Calculated properties

Within DFT (r2SCAN), La3CuSnSe7 [P6_3] is found to have a one-dimensional root-mean-square displacement of copper at 0 K of 5.2 pm, a one-dimensional root-mean-square displacement of copper at 300 K of 12.4 pm, a one-dimensional root-mean-square displacement of selenium at 0 K of 4.3 pm, a one-dimensional root-mean-square displacement of selenium at 300 K of 9.8 pm, a one-dimensional root-mean-square displacement of tin at 0 K of 3.8 pm and a one-dimensional root-mean-square displacement of tin at 300 K of 9.8 pm.